Calculated properties

| crystal | symmetry | system | method | result |
|---|---|---|---|---|
| La4Mg5Co2 | P2/m | - | r2SCAN | σ$_{abs}$/V for a small spherical nanoparticle in water at λ = 400–700 nm 22 μm²/μm³; σ$_{abs}$/V for a small spherical nanoparticle in water at λ = 700–1350 nm 4.8 μm²/μm³ |
| BiZrO4 | P-1 | - | r2SCAN | r2SCAN-calculated ε$_{inf}$ 5.52 |
| LaPbSbO$_6$ | P312, no. 149 | (11$\bar{2}$0) in-plane biaxial strain of +2%, no out-of-plane cell relaxation | DD-RSH-CAM | calculated direct band gap 4.817 eV |
| TiAg | Pm$\bar{3}$m, no. 221 | in the TiRu lattice | PBEsol | mean NN distance 2.638 Å; average nearest-neighbor distance at the 8-coordinate Ag site 2.638 Å |
| YFe$_4$Ga | F$\bar{4}$3m, no. 216 | - | r2SCAN | unscreened Drude plasma frequency ħω_p 2.74 eV; first (lowest) plasmon energy 10.07 eV; solar absorptivity of the opaque material 40 %; daylight transmission at 10 nm thickness 22 %; average interband dielectric loss factor ε″ over the 800–2500 nm band 54 |
| Sc$_3$HfH$_8$ | Cmmm, no. 65 | - | r2SCAN | ρ$_{calc}$ 5.02 g cm⁻³; decomposition energy ΔE$_d$ (compound minus competing phases) 1 meV/atom; atomisation energy per atom 3.81 eV atom⁻¹; total DOS at the Fermi energy 0.20 per eV per atom |
| Fe$_2$Sb$_3$Te | Pm, no. 6 | - | r2SCAN | N(E$_F$) with SOC 0.30 per eV per atom |
| HfNb$_6$Sn$_6$ | P6/mmm, no. 191 | - | r2SCAN | modulus of the niobium nuclear quadrupole coupling e²Qq/h 96.8 MHz; highest ν$_{NQR}$(Nb) 15.3 MHz |
| Y2Pd2Ag | P4/mbm | - | r2SCAN | volume per atom 21.4 Å³ per atom |
| ThCo$_2$Ge$_2$ | I4/mmm, no. 139 | - | r2SCAN+SOC | Co orbital magnetic moment (spin quantization axis along c) 0.050 μB; orbital magnetic moment of cobalt with spins along the a axis 0.058 μB |
| Pr$_3$AsS$_5$Cl$_2$ | Cc, no. 9 | - | r2SCAN | elastic constant C$_{11}$ 87.5 GPa; elastic constant C$_{12}$ 40.5 GPa; elastic constant C$_{13}$ 34.1 GPa; elastic constant C$_{22}$ 92.3 GPa; elastic constant C$_{23}$ 43.5 GPa; elastic constant C$_{33}$ 95.1 GPa |
| MgPdCu | Cm, no. 8 | - | r2SCAN | σ$_{abs}$/V for a small spherical nanoparticle in water at λ = 400–700 nm 25 μm²/μm³; σ$_{abs}$/V for a small spherical nanoparticle in water at λ = 700–1350 nm 4.2 μm²/μm³ |
| NpCuAs$_2$ | P4/nmm, no. 129 | - | r2SCAN | neptunium 6d occupation number per atom 2.4; neptunium 5f occupation number per atom 4.2; mean energy of the filled neptunium 5f states measured from the Fermi level -0.81 eV; copper 3d occupation number per atom 9.7; mean energy of the filled copper 3d states measured from the Fermi level -3.26 eV; arsenic 4s occupation number per atom 1.5 |
| Sr$_6$Ag$_5$Zn | Cmmm, no. 65 | - | r2SCAN | imaginary dielectric function ε$_2$ (interband only) at 3 eV 6.3; imaginary dielectric function ε$_2$ (interband only) at 5 eV 3.7 |
| BaLaAuSe$_2$S | Cmcm, no. 63 | - | r2SCAN+rVV10 | mean vibrational wavenumber of the Ba sublattice 81 cm⁻¹; mean vibrational wavenumber of the La sublattice 112 cm⁻¹; mean vibrational wavenumber of the Au sublattice 49 cm⁻¹; mean vibrational wavenumber of the Se sublattice 128 cm⁻¹; mean vibrational wavenumber of the S sublattice 218 cm⁻¹ |
| tetragonal Ca$_3$Mn$_2$Ge$_3$O$_{12}$ garnet | - | - | r2SCAN+U | max. atomic-sphere spin moment m$_s$ 3.38 μB; avg. spin splitting (VBM − 1 eV to VBM) 0.018 eV; average spin splitting within 1 eV above the conduction band minimum 0.014 eV |